Calculated properties

* TiVC2 in R-3m: r²SCAN with the coupling to phonons Sommerfeld coefficient γ in r2SCAN 5.73 mJ/(mol K²)